First-principles data

Formula & System & Theory & Computed band gap [eV] & experiment \\
\hline
1T-platinum(IV) sulfide & biaxial ε∥ = +3%, (101̄0) plane & HISS & 1.7 & unstrained PtS2 (P-3m1): band gap = 0.95 eV \\